Compound & Space group & Functional & Result \\
\hline
β-Ti3Au & Pm-3n & DFT-HSE06 & cell volume (8 atoms) 131.6 Å³ \\
CdY3N & No. 47 & HSE12s & cell volume 114.4 Å³; number of atoms in the cell 5 \\